Calculated properties

With r2SCAN, intrinsic part, bands filled at 300 K, we obtain for HfZnAl (Imma, orthorhombic) (remark: without its moments) a spin Hall conductivity in r2SCAN with the spin along its own flow of 69 ħ/e S/cm and a spin Hall conductivity in r2SCAN of 13 ħ/e S/cm.